Simulation summary

r2SCAN+rVV10 run on Fd-3m La2Zr2O7(110) on Pm-3m BaZrO3(110) finished: work of separation (WoS) = 1.26 J m⁻², shortest nearest-neighbour distance across the interface = 2.04 Å, interface dipole potential = -0.47 eV
r2SCAN+U+rVV10 run on KLiMnBr6 in P312 finished: volume = 30.1 Å³ per atom